## trisilver phosphate (space group Pmn2_1)
r2SCAN+SOC results
remark: The undoped crystal's own electrons and holes change the coefficient by 10 μV/K or more up to 10¹⁹ per cm³ at 600 K and up to 10²⁰ at 900 K, and the second set's often at heavier doping and lower temperature too. Those values, of which some even have their sign reversed, hang on the gap, and on giving electrons and holes the same relaxation time. r2SCAN usually makes a gap too narrow. HSE06 gives these bands a gap of 1.85 eV
thermopower S (undoped, T = 600 K): -465 uV/K
thermopower S (undoped, T = 900 K): -325 uV/K

## rubidium tetrabromoaurate(III) (space group P2_1/c)
r2SCAN+SOC results
remark: The undoped crystal's own electrons and holes change the coefficient by 10 μV/K or more up to 10¹⁸ per cm³ at 900 K, and the second set's often at heavier doping and lower temperature too. Those values hang on the gap, and on giving electrons and holes the same relaxation time. r2SCAN usually makes a gap too narrow; The holes are so heavy that they may hop rather than move in bands, which the calculation assumes
Seebeck coefficient along the maximum-conductivity direction at zero doping and T = 900 K: -317 uV/K
Seebeck coefficient α without doping (third most conductive axis, T = 900 K): 385 uV/K

## La2Ti2O5Se2 (space group C2/m)
r2SCAN+SOC results
remark: The undoped crystal's own electrons and holes change the coefficient by 10 μV/K or more up to 10¹⁸ per cm³ at 900 K, and the second set's often at heavier doping and lower temperature too. Those values hang on the gap, and on giving electrons and holes the same relaxation time. r2SCAN usually makes a gap too narrow. HSE06 gives these bands a gap of 1.50 eV
Seebeck coefficient along the maximum-conductivity direction at zero doping and T = 600 K: 219 uV/K
Seebeck coefficient along the maximum-conductivity direction at zero doping and T = 900 K: 146 uV/K
Seebeck coefficient S of the undoped material at 600 K along the axis of second-highest conductivity: 208 uV/K
Seebeck coefficient S of the undoped material at 900 K along the axis of second-highest conductivity: 143 uV/K
Seebeck coefficient α without doping (third most conductive axis, T = 600 K): -517 uV/K

## SnGeTe2 (space group R3m)
r2SCAN+SOC results
remark: The undoped crystal's own electrons and holes change the coefficient by 10 μV/K or more up to 10¹⁹ per cm³ at 300 K, up to 10²⁰ at 600 K and up to 10²⁰ at 900 K, and the second set's often at heavier doping and lower temperature too. Those values, of which some even have their sign reversed, hang on the overlap, and on giving electrons and holes the same relaxation time. r2SCAN can close a real gap. HSE06 gives these bands a gap of 0.05 eV
Seebeck tensor component Saa at 300 K without doping: -20 uV/K
Seebeck tensor component Saa at 600 K without doping: -45 uV/K
Seebeck tensor component Saa at 900 K without doping: -54 uV/K
intrinsic Scc(300 K): -146 uV/K
intrinsic Scc(600 K): -182 uV/K
intrinsic Scc(900 K): -183 uV/K

## half-Heusler ScPdBi (space group F-43m)
HSE06+SOC results
thermopower S (undoped, T = 300 K): 99 uV/K
thermopower S (undoped, T = 600 K): 25 uV/K
thermopower S (undoped, T = 900 K): 4 uV/K

## CuScW2O8 (space group P-1)
r2SCAN+SOC results
remark: The undoped crystal's own electrons and holes change the coefficient by 10 μV/K or more up to 10¹⁹ per cm³ at 900 K, and the second set's often at heavier doping and lower temperature too. Those values, of which some even have their sign reversed, hang on the gap, and on giving electrons and holes the same relaxation time. r2SCAN usually makes a gap too narrow. HSE06 gives these bands a gap of 2.08 eV
thermopower S (undoped, T = 600 K): -350 uV/K
thermopower S (undoped, T = 900 K): -285 uV/K

## BaAlSiH (space group P3m1)
r2SCAN+SOC results
remark: The undoped crystal's own electrons and holes change the coefficient by 10 μV/K or more up to 10¹⁹ per cm³ at 900 K, and the second set's often at heavier doping and lower temperature too. Those values hang on the gap, and on giving electrons and holes the same relaxation time. r2SCAN usually makes a gap too narrow. HSE06 gives these bands a gap of 1.18 eV
thermopower S (undoped, T = 600 K): -335 uV/K
thermopower S (undoped, T = 900 K): -262 uV/K

## CaSc2Se4 (space group P2/m)
r2SCAN+SOC results
remark: The undoped crystal's own electrons and holes change the coefficient by 10 μV/K or more up to 10¹⁸ per cm³ at 900 K, and the second set's often at heavier doping and lower temperature too. Those values hang on the gap, and on giving electrons and holes the same relaxation time. r2SCAN usually makes a gap too narrow. HSE06 gives these bands a gap of 1.42 eV
Seebeck coefficient along the maximum-conductivity direction at zero doping and T = 600 K: -215 uV/K
Seebeck coefficient along the maximum-conductivity direction at zero doping and T = 900 K: -179 uV/K
Seebeck coefficient S of the undoped material at 600 K along the axis of second-highest conductivity: 121 uV/K
Seebeck coefficient S of the undoped material at 900 K along the axis of second-highest conductivity: 24 uV/K
Seebeck coefficient α without doping (third most conductive axis, T = 600 K): 25 uV/K
Seebeck coefficient α without doping (third most conductive axis, T = 900 K): -55 uV/K

## AlTaS4 (space group P2/m)
r2SCAN+SOC results
remark: The undoped crystal's own electrons and holes change the coefficient by 10 μV/K or more up to 10¹⁸ per cm³ at 300 K, up to 10²⁰ at 600 K and up to 10²⁰ at 900 K, and the second set's often at heavier doping and lower temperature too. Those values, of which some even have their sign reversed, hang on the gap, and on giving electrons and holes the same relaxation time. r2SCAN usually makes a gap too narrow. HSE06 gives these bands a gap of 0.55 eV
Seebeck coefficient along the maximum-conductivity direction at zero doping and T = 300 K: -456 uV/K
Seebeck coefficient along the maximum-conductivity direction at zero doping and T = 600 K: -298 uV/K
Seebeck coefficient along the maximum-conductivity direction at zero doping and T = 900 K: -221 uV/K
Seebeck coefficient S of the undoped material at 300 K along the axis of second-highest conductivity: 297 uV/K
Seebeck coefficient S of the undoped material at 600 K along the axis of second-highest conductivity: 201 uV/K
Seebeck coefficient S of the undoped material at 900 K along the axis of second-highest conductivity: 164 uV/K

## Ba2ZrTaS6 (space group P2_1/c)
HSE06+SOC results
thermopower S (undoped, T = 300 K): -9 uV/K
thermopower S (undoped, T = 600 K): -18 uV/K
thermopower S (undoped, T = 900 K): -27 uV/K

## CaIn2As2 (space group R-3m)
r2SCAN+SOC results
remark: The undoped crystal's own electrons and holes change the coefficient by 10 μV/K or more up to 10¹⁸ per cm³ at 600 K and up to 10¹⁹ at 900 K, and the second set's often at heavier doping and lower temperature too. Those values hang on the gap, and on giving electrons and holes the same relaxation time. r2SCAN usually makes a gap too narrow. HSE06 gives these bands a gap of 0.44 eV
thermopower S (undoped, T = 300 K): -139 uV/K
thermopower S (undoped, T = 600 K): -47 uV/K
thermopower S (undoped, T = 900 K): -21 uV/K

## SrZnPF (space group P4/nmm)
HSE06+SOC results
Seebeck tensor component Saa at 900 K without doping: -240 uV/K
intrinsic Scc(900 K): -952 uV/K

## diindium trisulfide (space group Imm2)
r2SCAN+SOC results
thermopower S (undoped, T = 900 K): -487 uV/K

## BaYCuTeSe2 (space group Cmcm)
HSE06+SOC results
Seebeck tensor component Saa at 900 K without doping: -52 uV/K
Seebeck coefficient along b at zero doping and T = 600 K: -595 uV/K
Seebeck coefficient along b at zero doping and T = 900 K: -536 uV/K
intrinsic Scc(600 K): 296 uV/K
intrinsic Scc(900 K): 202 uV/K

## As2Se2S (space group R3m)
r2SCAN+SOC results
remark: The undoped crystal's own electrons and holes change the coefficient by 10 μV/K or more up to 10¹⁸ per cm³ at 600 K and up to 10¹⁹ at 900 K, and the second set's often at heavier doping and lower temperature too. Those values hang on the gap, and on giving electrons and holes the same relaxation time. r2SCAN usually makes a gap too narrow. HSE06 gives these bands a gap of 0.97 eV
thermopower S (undoped, T = 600 K): -145 uV/K
thermopower S (undoped, T = 900 K): -107 uV/K

## CaZnGe (space group P6_3/mmc)
HSE06+SOC results
thermopower S (undoped, T = 300 K): -33 uV/K
thermopower S (undoped, T = 600 K): -33 uV/K
thermopower S (undoped, T = 900 K): -29 uV/K

## AgGaOS (space group P2_1/c)
r2SCAN+SOC results
remark: The undoped crystal's own electrons and holes change the coefficient by 10 μV/K or more up to 10¹⁸ per cm³ at 900 K, and the second set's often at heavier doping and lower temperature too. Those values hang on the gap, and on giving electrons and holes the same relaxation time. r2SCAN usually makes a gap too narrow. HSE06 gives these bands a gap of 1.91 eV
Seebeck coefficient along the maximum-conductivity direction at zero doping and T = 900 K: -688 uV/K
Seebeck coefficient S of the undoped material at 900 K along the axis of second-highest conductivity: -350 uV/K
Seebeck coefficient α without doping (third most conductive axis, T = 900 K): -312 uV/K

## YWC2 (space group Pnma)
r2SCAN+SOC results
remark: The undoped crystal's own electrons and holes change the coefficient by 10 μV/K or more up to 10²¹ per cm³ at 300 K, up to 10²¹ at 600 K and up to 10²¹ at 900 K, and the second set's often at heavier doping and lower temperature too. Those values, of which some even have their sign reversed, hang on the overlap, and on giving electrons and holes the same relaxation time. r2SCAN can close a real gap. HSE06 gives these bands no gap
Seebeck coefficient along b at zero doping and T = 300 K: 4 uV/K
Seebeck coefficient along b at zero doping and T = 900 K: 9 uV/K

## Ba3In2O5Te (space group P4/mmm)
r2SCAN+SOC results
remark: The undoped crystal's own electrons and holes change the coefficient by 10 μV/K or more up to 10¹⁹ per cm³ at 300 K, up to 10²⁰ at 600 K and up to 10²⁰ at 900 K, and the second set's often at heavier doping and lower temperature too. Those values, of which some even have their sign reversed, hang on the gap, and on giving electrons and holes the same relaxation time. r2SCAN usually makes a gap too narrow. HSE06 gives these bands a gap of 0.42 eV
Seebeck tensor component Saa at 600 K without doping: -19 uV/K
Seebeck tensor component Saa at 900 K without doping: -20 uV/K
intrinsic Scc(300 K): -184 uV/K
intrinsic Scc(600 K): -173 uV/K
intrinsic Scc(900 K): -166 uV/K

## ErAgPb (space group P-62m)
HSE06 hybrid DFT results
Seebeck tensor component Saa at 300 K without doping: -1 uV/K
Seebeck tensor component Saa at 600 K without doping: 8 uV/K
Seebeck tensor component Saa at 900 K without doping: 23 uV/K
intrinsic Scc(300 K): -20 uV/K
intrinsic Scc(600 K): -27 uV/K
intrinsic Scc(900 K): -24 uV/K

## SrCuScSeS2 (space group Cmcm)
HSE06+SOC results
thermopower S (undoped, T = 900 K): -39 uV/K

## TiSe5 (space group Cmcm)
r2SCAN+SOC results
remark: The undoped crystal's own electrons and holes change the coefficient by 10 μV/K or more up to 10¹⁹ per cm³ at 300 K, up to 10¹⁹ at 600 K and up to 10²⁰ at 900 K, and the second set's often at heavier doping and lower temperature too. Those values, of which some even have their sign reversed, hang on the gap, and on giving electrons and holes the same relaxation time. r2SCAN usually makes a gap too narrow
Seebeck tensor component Saa at 300 K without doping: -99 uV/K
Seebeck tensor component Saa at 600 K without doping: -53 uV/K
Seebeck tensor component Saa at 900 K without doping: -22 uV/K
Seebeck coefficient along b at zero doping and T = 600 K: -102 uV/K
Seebeck coefficient along b at zero doping and T = 900 K: -177 uV/K

## GeNb3S6 (space group P6_3/mcm)
r2SCAN+SOC results
remark: The undoped crystal's own electrons and holes change the coefficient by 10 μV/K or more up to 10²¹ per cm³ at 300 K, up to 10²¹ at 600 K and up to 10²¹ at 900 K, and the second set's often at heavier doping and lower temperature too. Those values hang on the overlap, and on giving electrons and holes the same relaxation time. r2SCAN can close a real gap. HSE06 gives these bands no gap
thermopower S (undoped, T = 300 K): 13 uV/K
thermopower S (undoped, T = 600 K): 26 uV/K
thermopower S (undoped, T = 900 K): 38 uV/K

## TaSiAs (space group P4/nmm)
HSE06+SOC results
thermopower S (undoped, T = 300 K): 7 uV/K
thermopower S (undoped, T = 600 K): 2 uV/K
thermopower S (undoped, T = 900 K): 0 uV/K

## Cu2CdGeSe2S2 (space group Fmm2)
r2SCAN+SOC results
remark: The undoped crystal's own electrons and holes change the coefficient by 10 μV/K or more up to 10¹⁸ per cm³ at 600 K and up to 10¹⁹ at 900 K, and the second set's often at heavier doping and lower temperature too. Those values, of which some even have their sign reversed, hang on the gap, and on giving electrons and holes the same relaxation time. r2SCAN usually makes a gap too narrow. HSE06 gives these bands a gap of 1.19 eV
intrinsic Scc(300 K): -632 uV/K
intrinsic Scc(600 K): -296 uV/K
intrinsic Scc(900 K): -197 uV/K

## BiScTe3 (space group R3m)
HSE06+SOC results
Seebeck tensor component Saa at 600 K without doping: -15 uV/K
Seebeck tensor component Saa at 900 K without doping: -3 uV/K
intrinsic Scc(300 K): 100 uV/K
intrinsic Scc(600 K): 142 uV/K
intrinsic Scc(900 K): 164 uV/K

## MoAlB MAB phase (space group Cmcm)
r2SCAN+SOC results
remark: The undoped crystal's own electrons and holes change the coefficient by 10 μV/K or more up to 10²¹ per cm³ at 300 K, up to 10²¹ at 600 K and up to 10²¹ at 900 K, and the second set's often at heavier doping and lower temperature too. Those values, of which some even have their sign reversed, hang on the overlap, and on giving electrons and holes the same relaxation time. r2SCAN can close a real gap. HSE06 gives these bands no gap
thermopower S (undoped, T = 300 K): -13 uV/K
thermopower S (undoped, T = 600 K): -18 uV/K
thermopower S (undoped, T = 900 K): -15 uV/K

## MoCoB (space group Pnma)
HSE06+SOC results
intrinsic Scc(300 K): 10 uV/K
intrinsic Scc(600 K): 24 uV/K
intrinsic Scc(900 K): 33 uV/K

## AgAuP3 (space group C2/m)
HSE06+SOC results
Seebeck coefficient along the maximum-conductivity direction at zero doping and T = 300 K: -671 uV/K
Seebeck coefficient along the maximum-conductivity direction at zero doping and T = 600 K: -393 uV/K
Seebeck coefficient along the maximum-conductivity direction at zero doping and T = 900 K: -299 uV/K
Seebeck coefficient S of the undoped material at 300 K along the axis of second-highest conductivity: 11 uV/K
Seebeck coefficient S of the undoped material at 600 K along the axis of second-highest conductivity: 47 uV/K
Seebeck coefficient S of the undoped material at 900 K along the axis of second-highest conductivity: 66 uV/K

## Cu3VSe2S2 (space group Cmm2)
r2SCAN+SOC results
remark: The undoped crystal's own electrons and holes change the coefficient by 10 μV/K or more up to 10¹⁸ per cm³ at 900 K, and the second set's often at heavier doping and lower temperature too. Those values hang on the gap, and on giving electrons and holes the same relaxation time. r2SCAN usually makes a gap too narrow. HSE06 gives these bands a gap of 1.77 eV
thermopower S (undoped, T = 600 K): 557 uV/K
thermopower S (undoped, T = 900 K): 452 uV/K

## AgCuGeSe3 (space group Cc)
r2SCAN+SOC results
remark: The undoped crystal's own electrons and holes change the coefficient by 10 μV/K or more up to 10¹⁹ per cm³ at 300 K, up to 10²⁰ at 600 K and up to 10²⁰ at 900 K, and the second set's often at heavier doping and lower temperature too. Those values, of which some even have their sign reversed, hang on the gap, and on giving electrons and holes the same relaxation time. r2SCAN usually makes a gap too narrow. HSE06 gives these bands a gap of 0.41 eV
thermopower S (undoped, T = 300 K): -62 uV/K
thermopower S (undoped, T = 600 K): -48 uV/K
thermopower S (undoped, T = 900 K): -55 uV/K

## Ag3SbO4 (space group P4_122)
r2SCAN+SOC results
remark: The undoped crystal's own electrons and holes change the coefficient by 10 μV/K or more up to 10¹⁹ per cm³ at 300 K, up to 10²⁰ at 600 K and up to 10²¹ at 900 K, and the second set's often at heavier doping and lower temperature too. Those values, of which some even have their sign reversed, hang on the gap, and on giving electrons and holes the same relaxation time. r2SCAN usually makes a gap too narrow. HSE06 gives these bands a gap of 1.04 eV
thermopower S (undoped, T = 300 K): -316 uV/K
thermopower S (undoped, T = 600 K): -192 uV/K
thermopower S (undoped, T = 900 K): -161 uV/K